{"compound": "YFe4Zn", "space_group": "F-43m, no. 216", "method": "r2SCAN", "interband ε_2 at 0.5 eV": 82, "interband ε_2 at 0.75 eV": 66, "interband ε_2 at 1 eV": 61, "interband ε_2 at 1.25 eV": 30, "interband ε_2 at 1.5 eV": 29, "interband ε_2 at 2 eV": 18}
{"compound": "RbPuTe4", "space_group": "P4/nbm, no. 125", "method": "r²SCAN+rVV10", "average net Bader charge per Rb atom [e]": 0.79, "average net Bader charge per Pu atom [e]": 1.57, "average net Bader charge per Te atom [e]": -0.59}
{"compound": "AgGaSi2P4", "space_group": "I-4, no. 82", "system": "carriers: holes, per-atom: 0.1", "method": "PBEsol", "superconducting critical temperature T_c at a hole concentration of 0.1 per atom [K]": 5.1, "superconducting critical temperature T_c at a hole doping of 0.1 per atom (anisotropic theory) [K]": 5.2, "EPC constant λ for p-type doping of 0.1 holes/atom": 0.72, "logarithmic average phonon frequency ω_log at 0.1 holes per atom [meV]": 13.7}
{"compound": "SrIrCoO6", "space_group": "P312, no. 149", "method": "r2SCAN", "B_0 [GPa]": 108}
{"compound": "Ba2Ag2ThSe5", "space_group": "C2/m, no. 12", "system": "at 300 K", "method": "r²SCAN+rVV10", "κ_L along a in a single 100 nm grain [W/(m·K)]": 0.64, "b-axis lattice thermal conductivity of a single 100 nm grain [W/(m·K)]": 1.2, "c-axis lattice thermal conductivity of a single 100 nm grain [W/(m·K)]": 0.46}
{"compound": "Ba2MgCu3Sb4", "space_group": "C222", "system": "Au substituting for Cu (4-fold site), 1 in 9", "method": "PBEsol", "DOS within ~0.4 eV of E_F [states/eV per atom]": 0.169}
{"compound": "Ca2RhIrN2", "space_group": "Pmmm, no. 47", "method": "r2SCAN", "real part of the dielectric function at 633 nm": -4.1, "imaginary part of the dielectric function at 633 nm": 5.1}
{"compound": "WRu4Al3", "space_group": "I4/mmm, no. 139", "method": "r2SCAN", "average volume per atom [Å^3/atom]": 13.7}
{"compound": "Sr2AgAu", "space_group": "P2_1/m, no. 11", "method": "r2SCAN", "volume-normalized absorption cross section of a small nanosphere in water (400–700 nm) [μm²/μm³]": 36, "volume-normalized absorption cross section of a small nanosphere in water (700–1350 nm) [μm²/μm³]": 8.4}
{"compound": "TaNbO5", "space_group": "Pmc2_1, no. 26", "method": "PBEsol", "computed E_g [eV]": 2.69}
{"compound": "Li4Fe3V3W2O16", "space_group": "P1", "method": "r²SCAN+U", "mean Li Bader volume [Å^3]": 3.1, "mean Fe Bader volume [Å^3]": 8.9, "mean V Bader volume [Å^3]": 7.9, "mean W Bader volume [Å^3]": 8.8, "mean O Bader volume [Å^3]": 13.4}
{"compound": "Au3Li", "space_group": "P4/mmm, no. 123", "method": "HSE06", "remark": "doubtful", "Fermi velocity averaged over the Fermi surface [10⁵ m/s]": 11.73}
{"compound": "C12H10Br2O6", "space_group": "P2_1/c, no. 14", "method": "r²SCAN+rVV10", "Br-site V_zz [×10²¹ V/m²]": 77.5, "EFG asymmetry parameter η at the Br site": 0.19, "abs(C_Q) for Br [MHz]": 578, "Br NQR frequency ν_NQR (highest line) [MHz]": 291}
{"compound": "ZrCu2Al4", "space_group": "P2_1/m, no. 11", "method": "r2SCAN", "mean interband ε″ (800–2500 nm)": 37}
{"compound": "Ca3SiO", "space_group": "Imma, no. 74", "method": "HSE06 with spin–orbit coupling", "undoped thermopower at 300 K with ∇T along c [uV/K]": -132, "undoped thermopower at 600 K with ∇T along c [uV/K]": 10, "undoped thermopower at 900 K with ∇T along c [uV/K]": 36}
{"compound": "Pr3SbO7", "space_group": "Cmcm", "system": "(001) surface, ending in 2 O over PrSb, from the bulk band edges", "method": "HSE06", "remark": "4f levels left out", "surface ionization energy [eV]": 6.57}
{"compound": "LaHf2Cu3In6", "space_group": "C2/m, no. 12", "method": "MACE-MPA-0 (machine-learned potential)", "minimum optical phonon frequency ω_min at the Γ point (imaginary modes negative) [cm^-1]": -34.13}
{"compound": "Si0.64Mg0.14Zn0.14Al0.08O1.68 glass", "method": "r²SCAN+rVV10", "remark": "a learned potential made the glass", "gravimetric density [g cm⁻³]": 2.788, "Young's modulus E [GPa]": 77.633, "cation coordination number (mean)": 4.071, "average bond length d_avg [Å]": 1.747, "ΔE_form [eV atom⁻¹]": -2.837}
{"compound": "ScAl3(100)/Ge3N4(10-10) interface, lattice match 2", "method": "r²SCAN+rVV10", "remark": "this method failed a lab check: work of separation", "ideal work of separation [J/m²]": 2.58}
{"compound": "Na2Rh", "space_group": "Fm-3m", "system": "at 4 GPa", "method": "r2SCAN", "minimum optical phonon frequency ω_min at the Γ point (imaginary modes negative) [cm^-1]": 183.8}
{"compound": "Sc6MoO12", "space_group": "R-3, no. 148", "method": "r²SCAN with spin–orbit coupling", "hole-band spin splitting [meV]": 0.00, "valence-band spin-splitting coefficient α [eV Å]": 0.00, "energy separation of the spin-split conduction bands [meV]": 0.00, "CB spin-splitting coefficient α [eV Å]": 0.00}
{"compound": "Ti4InC2Bi", "space_group": "P-6m2, no. 187", "method": "r2SCAN", "spectral extent of optical hyperbolicity [eV]": 0.00, "mean interband ε″ (800–2500 nm)": 35}
{"compound": "ErPdZn", "space_group": "P-62m, no. 189", "method": "r2SCAN", "B_0 [GPa]": 101}
{"compound": "Sr4Ca3Sn3N2", "space_group": "Cmmm", "method": "r2SCAN", "real part of the dielectric function at 633 nm": 7.9, "imaginary part of the dielectric function at 633 nm": 11}
{"compound": "AlVO4", "space_group": "P6_3mc, no. 186", "system": "valence-band holes", "method": "r²SCAN with spin–orbit coupling", "thermoelectric power at 300 K and a carrier density of 1e+18 cm⁻³ [uV/K]": 771, "thermoelectric power at 300 K and a carrier density of 1e+19 cm⁻³ [uV/K]": 573, "thermoelectric power at 300 K and a carrier density of 1e+20 cm⁻³ [uV/K]": 374, "thermoelectric power at 300 K and a carrier density of 1e+21 cm⁻³ [uV/K]": 177}
{"compound": "CaCu6Sn2", "space_group": "P4/mmm, no. 123", "method": "HSE06", "computed E_g [eV]": 0.00}
{"compound": "CaBi2FeO6", "space_group": "R3", "method": "r²SCAN+U and HSE06", "maximum e_33 over all directions [C/m²]": 2.40, "maximum d_33 over all directions [pC/N]": 23.3, "maximum piezoelectric strain constant in shear [pC/N]": 44.1, "magnitude of the hydrostatic piezoelectric coefficient d_h [pC/N]": 11.3, "maximum longitudinal g coefficient [mV m/N]": 61.4, "maximum piezoelectric coupling k² for the thickness mode [%]": 10.1}
{"compound": "Ag2Al2TeSe3", "space_group": "C2, no. 5", "method": "r²SCAN and r²SCAN+rVV10", "remark": "signs depend on the cell's orientation", "r32^el [pm/V]": 1.54, "r43^el [pm/V]": 1.55, "r52^el [pm/V]": 1.12, "r63^el [pm/V]": 1.15, "r12^el [pm/V]": -0.66, "r41^el [pm/V]": 1.06}
{"compound": "Ta3SiTe6", "space_group": "Pnma, no. 62", "method": "r²SCAN+rVV10", "elastic modulus c44 [GPa]": 12.3, "elastic modulus c55 [GPa]": 54.1, "elastic modulus c66 [GPa]": 11.4}
{"compound": "CaLa2Au3", "space_group": "Cmmm, no. 65", "method": "r2SCAN", "elastic modulus c44 [GPa]": 21.9, "elastic modulus c55 [GPa]": 22.5, "elastic modulus c66 [GPa]": 23.7}
{"compound": "Pb2Sn2SSe3", "space_group": "Pmm2, no. 25", "system": "+1.5% uniaxial strain along [010], other dimensions held", "method": "PET-OMat-S (machine-learned potential)", "minimum optical phonon frequency ω_min at the Γ point (imaginary modes negative) [cm^-1]": -98.07}
{"compound": "Y6IrTe5", "space_group": "C2/m, no. 12", "method": "r²SCAN+rVV10", "saturation magnetisation μ_0M_s [T]": 0.031, "spin polarisation P(E_F) [%]": -65}